Calculated properties

With PET-OMat-S (machine-learned potential), we obtain for Ni5Re (space group No. 189) a min. optical phonon freq. at Γ (imag. as negative) of 139.1 cm-1. Calculations on a nitrogen substitutional on selenium in GaSe (space group No. 187) (2i site at (2/3, 1/3, 0.15), under the growth conditions most favorable for the defect) with r²SCAN+rVV10 with HSE06 band edges yield a formation energy for E_F in the middle of the band gap of 1.46 eV. With MACE-MPA-0 (machine-learned potential), we obtain for Al2Zn3S5Se (space group No. 146) a bulk modulus K of 50 GPa. Calculations on NiLaSi (space group No. 109) with WC yield a near-Fermi-level density of states (DOS, window half-width ≈ 0.2 eV) of 0.776 states/eV per atom. Calculations on NpPa6N12 (space group No. 148) with r²SCAN shifted to the HSE06 gap yield an absorption threshold for vertical transitions at α = 1 μm⁻¹ of 2.91 eV, a calculated absorption onset relative to the band gap of 0.10 eV, an absorption threshold for vertical transitions at α = 10 μm⁻¹ of 3.25 eV, a direct optical absorption coefficient α at λ = 589 nm of 0.00 per μm and a limiting efficiency of a 0.5-micrometre-thick solar cell based on the direct absorption spectrum of 4.6 %. Calculations on Ba2ZnBiP (space group P21/m) with r²SCAN with spin–orbit coupling (remark: The undoped crystal's own electrons and holes change the coefficient by 10 μV/K or more up to 10¹⁸ per cm³ at 600 K and up to 10¹⁹ at 900 K, and the second set's often at heavier doping and lower temperature too. Those values hang on the gap, and on giving electrons and holes the same relaxation time. r2SCAN usually makes a gap too narrow. HSE06 gives these bands a gap of 0.64 eV) yield an intrinsic Seebeck coefficient at 300 K of 361 μV/K, an intrinsic Seebeck coefficient at 600 K of 177 μV/K and an intrinsic Seebeck coefficient at 900 K of 113 μV/K. With r²SCAN with spin–orbit coupling, we obtain for Lu3NbO7 (space group P-1) a valence-band spin splitting Δ_v of 0.00 meV, a valence-band linear Rashba/Dresselhaus spin-splitting coefficient of 0.00 eV Å, a spin-orbit-induced spin splitting in the conduction band of 0.00 meV and a conduction band spin splitting parameter α_c of 0.00 eV Å. With r²SCAN+rVV10, we obtain for Tl2PbGeCl6 (space group C2/m) a per-atom electron population of the occupied Ge(4s) states of 1.9, a DOS-weighted average of E − E_VBM over occupied Ge 4s states of -6.40 eV, a per-atom electron population of the occupied Ge(4p) states of 1.5, a per-atom electron population of the occupied Cl(3p) states of 5.4 and a DOS-weighted average of E − E_VBM over occupied Cl 3p states of -3.27 eV. With r2SCAN meta-GGA, we obtain for AlCu (space group No. 63) a per-atom electron population of the occupied Cu(3d) states of 9.7, an E_F-referenced center of mass of the occupied Cu 3d partial DOS of -3.99 eV, a per-atom electron population of the occupied Al(3p) states of 2.5 and an E_F-referenced center of mass of the occupied Al 3p partial DOS of -4.32 eV. Calculations on Al2CoHf(001) surface (space group No. 63) (9.9 Å thin film) with HISS (remark: doubtful: it includes the strain energy of another functional's geometry) yield a surface energy σ of 2.3 J m⁻². With r²SCAN+U, we obtain for RhFeCa3O6 (space group No. 167) (calculated at 300 K) a κ_ph of 4.4 W/(m K), an isotopically pure lattice thermal conductivity of 4.4 W/(m K), a lattice thermal conductivity of a polycrystal with 100 nm grains of 3.7 W/(m K), a thermal diffusivity due to phonons of 1.5 mm²/s, a constant-volume volumetric heat capacity ρc_v of 2.82 MJ/(m³ K) and an anharmonic linewidth/frequency (heat-capacity-weighted, %) of 3.0. With r2SCAN meta-GGA, we obtain for Ga3In2P4Sb (space group Imm2) a volume per atom of 24 Å³ per atom. Calculations on a neutral native silicon interstitial in NiRuTa2Si2 (space group No. 160) (supercell size: 24 atoms) with HISS (remark: doubtful: a label or description may not fit the structure that was computed) yield a calculated HOMO-LUMO energy gap ΔE_HL of 0.064 eV. Calculations on a ScAl3C3(0001)/ZnO(0001)B heterostructure, coincidence cell 2 with r²SCAN+rVV10 with HSE06 band edges yield a VBO (ScAl3C3 relative to ZnO) of 3.26 eV and a CBO (ScAl3C3 relative to ZnO) of 1.47 eV. With r2SCAN meta-GGA, we obtain for Pt2PdTi2 (space group No. 127) an absorption cross section per unit volume of a small sphere in water from 400 to 700 nm of 12 μm²/μm³ and an absorption cross section per unit volume of a small sphere in water from 700 to 1350 nm of 5.1 μm²/μm³. Calculations on ordered HfTe0.5Se1.5 (space group No. 164) with r²SCAN+rVV10 yield a bulk modulus K of 32 GPa.